LaRh2Si2 (I4/mmm) by r2SCAN => energy above the ground-state hull 0.0 meV/atom, atomization energy per atom 5.96 eV per atom, density of states at the Fermi energy 0.50 per eV per atom, bare linear specific-heat coefficient γb 5.85 mJ/(mol K²), mass per unit volume 7.55 g/cm3